First-principles data

r2SCAN+SOC run on Cs2NaLiZn2Se4 (C222) finished: cell volume = 545.5 Å³, number of formula units Z = 2
PET-OMat-S (machine-learned potential) run on Ca3Si5Ge (No. 146) finished: unit-cell volume (hexagonal axes) = 588.4 Å³, number of formula units Z = 3, volume per atom = 21.79 Å³